Simulation summary

Cs1 O2 Sb1 [C2/c] by r²SCAN => M$_{tot}$ per f.u. 0.00 μB
Ge3 Mn6 Si1 [R3m] by r²SCAN (remark: another spin order may be lower) => M$_{tot}$ per f.u. 15.82 μB
Eu1 K1 S4 Si1 [P2$_{1}$] by r2SCANh => M$_{tot}$ per f.u. 6.00 μB
S6 Se1 Te1 V4 [P1] by TM (remark: another spin order may be lower) => M$_{tot}$ per f.u. 3.44 μB
La1 O3 Y1 [R-3] by r²SCAN => M$_{tot}$ per f.u. 0.00 μB
Cu2 Ge1 S3 [Cmc2$_{1}$] by r²SCAN => M$_{tot}$ per f.u. 0.00 μB
Mn1 O8 P2 Sr1 [P-1] by r2SCAN+U => M$_{tot}$ per f.u. 3.0 μB
B1 Co4 Ge1 [Pnma] by r²SCAN => M$_{tot}$ per f.u. 0.00 μB
Fe1 Ni8 [I4/mmm] by r²SCAN => M$_{tot}$ per f.u. 8.62 μB
Fe1 K2 Te2 [Ibam] by r²SCAN => M$_{tot}$ per f.u. 0.00 μB
Mo1 Se2 Te2 W1 [P-6m2] by HSE06+D3 => M$_{tot}$ per f.u. 0.00 μB
Br1 C8 K2 [R-3m] by r²SCAN => M$_{tot}$ per f.u. 0.00 μB